Within r2SCAN meta-GGA, AlMn₃Ti₂ [P6₃/mmc] is found to have an absorption cross section per unit volume of a small sphere in water from 400 to 700 nm of 13 μm²/μm³ and an absorption cross section per unit volume of a small sphere in water from 700 to 1350 nm of 3.9 μm²/μm³.